DFT results

Task: estimate the HSE06 with spin–orbit coupling result for conduction electrons in CaAg2S2 (space group #164).
Answer: S at carrier concentration 1e+18 cm⁻³ and T = 600 K -391 μV K⁻¹, S at carrier concentration 1e+19 cm⁻³ and T = 600 K -202 μV K⁻¹ and S at carrier concentration 1e+20 cm⁻³ and T = 600 K -67 μV K⁻¹

Q: What does r2SCAN meta-GGA give for MgZrPt2Bi2 (space group I-42d) (at 300 K)?
A: The 50% quantile of the κL-weighted phonon frequency distribution for a 100 nm grain size is 46 cm-1 and the 90% quantile of the κL-weighted phonon frequency distribution for a 100 nm grain size is 86 cm-1.

Task: estimate the r2SCAN+U result for K3Co(NO2)6 (space group #202).
Answer: modulus of elasticity in shear 15.4 GPa, Young's modulus E 38.7 GPa, lateral contraction ratio ν 0.26, density 2.64 g/cm^3, incompressibility K 26.8 GPa and universal anisotropic index 0.88
In the lab, it shows a density of 2.64 g/cm³.

Q: What does r2SCAN+rVV10 shifted to the HSE06 gap give for BaAgNpSe3 (space group #63)?
A: The calculated blueshift of the absorption onset from the bandgap is 0.34 eV, the lowest photon energy with direct absorption coefficient α_dir ≥ 10 μm⁻¹ is 2.56 eV, the direct contribution to the absorption coefficient at 589 nm is 5.4 per μm and the theoretical maximum power conversion efficiency of a 0.5 μm thick solar cell from direct absorption is 23.3 %.

Task: estimate the GGA-PBEsol result for a (001) slab of Pd5InAs (space group #123).
Answer: surface energy per unit area 1.61 J/m^2

Q: What does GGA-PBEsol give for Nb5Ag (space group #123)?
A: The lowest zone-center optical phonon frequency (negative if imaginary) is 70.34 cm-1.

Q: What does r2SCAN+U give for CaTiF5 (space group #15) (for T = 300 K)?
A: The 50% thermal conductivity accumulation frequency is 91 cm-1 and the 90% thermal conductivity accumulation frequency is 389 cm-1.

Q: What does r2SCAN+rVV10 give for Ge3AsTe4 (space group #44)?
A: The Ge 4s contribution to N(EF) in states per eV per Ge atom is 0.028, the Ge 4p contribution to N(EF) in states per eV per Ge atom is 0.27, the As 4s contribution to N(EF) in states per eV per As atom is 0.015, the As 4p contribution to N(EF) in states per eV per As atom is 0.92, the Te 5s contribution to N(EF) in states per eV per Te atom is 0.034 and the Te 5p contribution to N(EF) in states per eV per Te atom is 0.13.

Q: What does r2SCAN meta-GGA give for Y12Cu5Bi (space group #71)?
A: The total magnetic moment per atom is 0.00 Bohr magnetons per atom.

Task: estimate the r2SCAN meta-GGA result for Ni4Cu7Zn (space group #2).
Answer: closest Cu–Cu contact distance 2.47 angstrom, Ni–Cu nearest-neighbor distance 2.48 angstrom, closest Ni–Ni contact distance 2.49 angstrom and Ni–Zn nearest-neighbor distance 2.50 angstrom

Task: estimate the r2SCAN meta-GGA result for CrPd3Au (space group #15).
Answer: total magnetic moment per atom 0.00 Bohr magnetons per atom

Q: What does r2SCAN meta-GGA give for Ag5SnSe5 (space group C2/m)?
A: The D(EF) is 0.40 per eV per atom.